compound & space group & functional & remark & total spin moment per formula unit [μB] \\
\hline
CaMg4Hg3Si8P16 & #82 & r2SCANh & - & 0.00 \\
Li2FeScSi4O12 & #5 & r2SCAN+U & - & 0.00 \\
YPt2Ge2 & #129 & DFT (r2SCAN) & - & 0.00 \\
TaMoCo3Al3 & #25 & DFT (PBEsol) & another spin order may be lower & 1.63 \\
LiCa2Rh2 & #71 & DFT (r2SCAN) & - & 0.00 \\
CaLa2Po4 & #10 & DFT (r2SCAN) & - & 0.00 \\
Co2WAl2 & #139 & DFT (PBEsol) & another spin order may be lower & 1.58 \\
BaCaCdBiAs & #36 & DFT (r2SCAN) & - & 0.00 \\
InO(NO3) & #14 & rev-vdW-DF2 & - & 0.00 \\
V3O2(PO4) & #2 & r2SCAN+rVV10 & - & 0.00 \\
CoZnOTe & #156 & DFT (PBE) & another spin order may be lower & 2.42 \\
Ta3BeB5 & #189 & DFT (r2SCAN) & - & 0.00 \\
chalcopyrite-type BeSiP2 & - & r2SCAN+rVV10 & - & 0.00 \\
MnNi2Cu & #139 & DFT (PBE) & - & 0.00 \\
La2ScFeO6 & #123 & DFT (LDA) & another spin order may be lower & 2.23 \\
HfTaCoSi2 & #119 & MN12-SX & another spin order may be lower & 2.36 \\
FeCoPt & #107 & DFT (PBE) & - & 4.90 \\
YMgSb & #139 & r2SCAN+rVV10 & - & 0.00 \\
SrGaTeO6 & P-31c & DFT (r2SCAN) & - & 1.00 \\
FeNiSe4 & P21/c & TASK & other calculations of this phase find no net moment & 1.17 \\
Y15WPt16P16 & Fmm2 & DFT (r2SCAN) & - & 3.00 \\
MnVAs2 & P-3m1 & DFT (LDA) & other calculations of this phase find no net moment & 2.51 \\
TiV2Se6 & #12 & r2SCAN+D3(BJ) & - & 2.33 \\
Sr4Mg3FeF16 & Cm & PBE+U & another spin order may be lower & 4.01 \\
MgFeIr2 & #225 & PBEsol+SOC & - & 3.97 \\
SrLuCuTe3 & #63 & DFT (r2SCAN) & - & 0.00 \\
BaSmNi2O5 & P4/mmm & DFT (r2SCAN) & 4f moments left out & 0.00 \\
NbNi4In & #129 & DFT (r2SCAN) & - & 0.00 \\
Ta5Os2B4 & #71 & DFT (PBE) & - & 0.00 \\
V3B8 & #12 & DFT (PBEsol) & - & 0.00 \\
Ni5Zn2Sb & I4/mmm & DFT (r2SCAN) & - & 0.00 \\
Ba7HoCu16O16 & I-42m & DFT (PBEsol) & 4f moments left out & 0.00 \\